Calculated properties

When C7H6ClNS in P21/c is calculated with r²SCAN+rVV10, the average Bader volume of C is 10.3 Å³, the average Bader volume of H is 5.5 Å³, the average Bader volume of N is 16.2 Å³, the average Bader volume of S is 31.1 Å³ and the average Bader volume of Cl is 31.5 Å³.

When CsRbVS3 in C2/m, #12 is calculated with r²SCAN+rVV10, the average Bader volume of Cs is 38.5 Å³, the average Bader volume of Rb is 28.4 Å³, the average Bader volume of V is 10.4 Å³ and the average Bader volume of S is 36.0 Å³.

We ran r²SCAN on Ca5Ga2Sn in I4/mcm and found that its average Bader volume of Ca is 17.3 Å³, its average Bader volume of Ga is 42.4 Å³ and its average Bader volume of Sn is 67.8 Å³.

When SrIn4Ga3 in P4/mmm, #123 is calculated with r²SCAN, the average Bader volume of Sr is 21.5 Å³, the average Bader volume of In is 26.9 Å³ and the average Bader volume of Ga is 23.6 Å³.

We ran r²SCAN on PtAgAu4 in Cmmm, #65 and found that its average Bader volume of Pt is 17.8 Å³, its average Bader volume of Ag is 14.5 Å³ and its average Bader volume of Au is 17.5 Å³.

We ran r²SCAN on Fe2IrPd2Pt2 in C2/m, #12 and found that its average Bader volume of Fe is 10.1 Å³, its average Bader volume of Ir is 17.5 Å³, its average Bader volume of Pd is 14.7 Å³ and its average Bader volume of Pt is 16.7 Å³.

When K2EuTa5O15 in Pbam, #55 is calculated with r²SCAN, the average Bader volume of K is 18.6 Å³, the average Bader volume of Eu is 14.7 Å³, the average Bader volume of Ta is 9.0 Å³ and the average Bader volume of O is 14.1 Å³.

When BaAu3Si2 in C2/m, #12 is calculated with r²SCAN, the average Bader volume of Ba is 26.6 Å³, the average Bader volume of Au is 26.9 Å³ and the average Bader volume of Si is 13.9 Å³.

When SmCoSi3 in I4mm, #107 is calculated with r²SCAN, the average Bader volume of Sm is 17.0 Å³, the average Bader volume of Co is 14.8 Å³ and the average Bader volume of Si is 15.9 Å³.

When PdRh2Te2 in Ibam is calculated with r²SCAN, the average Bader volume of Pd is 16.4 Å³, the average Bader volume of Rh is 17.4 Å³ and the average Bader volume of Te is 21.1 Å³.

When BaMg6In2 in P4/mmm, #123 is calculated with r²SCAN, the average Bader volume of Ba is 30.4 Å³, the average Bader volume of Mg is 18.5 Å³ and the average Bader volume of In is 49.5 Å³.

When titanium triselenide (TiSe3) in P2_1/m, #11 is calculated with r²SCAN+rVV10, the average Bader volume of Ti is 9.7 Å³ and the average Bader volume of Se is 25.8 Å³.

When Ta2FeRh in P4/mmm, #123 is calculated with r²SCAN, the average Bader volume of Ta is 14.4 Å³, the average Bader volume of Fe is 13.5 Å³ and the average Bader volume of Rh is 18.1 Å³.

When BaPt5Si12 in C2/m is calculated with r²SCAN, the average Bader volume of Ba is 23.1 Å³, the average Bader volume of Pt is 23.5 Å³ and the average Bader volume of Si is 13.8 Å³.

We ran r²SCAN+U+rVV10 on TlAg2MoCl6 in R-3, #148 and found that its average Bader volume of Tl is 32.3 Å³, its average Bader volume of Ag is 18.8 Å³, its average Bader volume of Mo is 14.0 Å³ and its average Bader volume of Cl is 28.9 Å³.

We ran r²SCAN+rVV10 on Ba2Pt4Bi3Sb in P-4m2, #115 and found that its average Bader volume of Ba is 26.2 Å³, its average Bader volume of Pt is 26.1 Å³, its average Bader volume of Bi is 24.9 Å³ and its average Bader volume of Sb is 24.4 Å³.

We ran r²SCAN+U on MgFeGa4O8 in Cm, #8 and found that its average Bader volume of Mg is 5.1 Å³, its average Bader volume of Fe is 8.8 Å³, its average Bader volume of Ga is 7.6 Å³ and its average Bader volume of O is 12.7 Å³.

We ran r²SCAN on LaPdAg2In4 in R-3m, #166 and found that its average Bader volume of La is 25.4 Å³, its average Bader volume of Pd is 20.2 Å³, its average Bader volume of Ag is 22.0 Å³ and its average Bader volume of In is 22.6 Å³.

We ran r²SCAN on Mn2Pt9In in P4/mmm and found that its average Bader volume of Mn is 9.6 Å³, its average Bader volume of Pt is 16.9 Å³ and its average Bader volume of In is 12.7 Å³.

When CsRbHfBr6 in P-31c is calculated with r²SCAN+rVV10, the average Bader volume of Cs is 39.4 Å³, the average Bader volume of Rb is 30.0 Å³, the average Bader volume of Hf is 12.5 Å³ and the average Bader volume of Br is 41.9 Å³.

When YScAgGa in F-43m, #216 is calculated with r²SCAN, the average Bader volume of Y is 16.2 Å³, the average Bader volume of Sc is 13.0 Å³, the average Bader volume of Ag is 27.6 Å³ and the average Bader volume of Ga is 29.0 Å³.

When Ir3AuZn4 in I4/mmm, #139 is calculated with r²SCAN, the average Bader volume of Ir is 18.1 Å³, the average Bader volume of Au is 18.0 Å³ and the average Bader volume of Zn is 9.8 Å³.

When Sr2Mg3In4Al in P-4m2, #115 is calculated with r²SCAN, the average Bader volume of Sr is 22.3 Å³, the average Bader volume of Mg is 9.5 Å³, the average Bader volume of In is 43.3 Å³ and the average Bader volume of Al is 24.1 Å³.

We ran r²SCAN on Y4GaSn3 in Pmm2, #25 and found that its average Bader volume of Y is 18.2 Å³, its average Bader volume of Ga is 30.9 Å³ and its average Bader volume of Sn is 36.5 Å³.

When Mg8PdIn2 in Immm, #71 is calculated with r²SCAN, the average Bader volume of Mg is 8.5 Å³, the average Bader volume of Pd is 58.5 Å³ and the average Bader volume of In is 54.5 Å³.

We ran r²SCAN on B2 ruthenium aluminide and found that its average Bader volume of Ru is 21.6 Å³ and its average Bader volume of Al is 4.9 Å³.

We ran r²SCAN+rVV10 on CaLa2SbN in P4/mmm, #123 and found that its average Bader volume of Ca is 14.6 Å³, its average Bader volume of La is 24.1 Å³, its average Bader volume of Sb is 45.7 Å³ and its average Bader volume of N is 16.0 Å³.

We ran r²SCAN on Ti2Mn3Al in P63/mmc and found that its average Bader volume of Ti is 11.9 Å³, its average Bader volume of Mn is 17.2 Å³ and its average Bader volume of Al is 12.4 Å³.

We ran r²SCAN on SrAgScF6 in P-31c, #163 and found that its average Bader volume of Ag is 20.8 Å³, its average Bader volume of Sr is 17.9 Å³, its average Bader volume of Sc is 8.1 Å³ and its average Bader volume of F is 16.7 Å³.

When Ca2PaRh2 in C2/c is calculated with r²SCAN, the average Bader volume of Ca is 15.9 Å³, the average Bader volume of Pa is 28.6 Å³ and the average Bader volume of Rh is 32.6 Å³.

When YScRh in P-62m, #189 is calculated with r²SCAN, the average Bader volume of Y is 17.2 Å³, the average Bader volume of Sc is 13.0 Å³ and the average Bader volume of Rh is 35.6 Å³.

When CoF3 in I4/mcm is calculated with r²SCAN+U, the average Bader volume of Co is 7.1 Å³ and the average Bader volume of F is 14.7 Å³.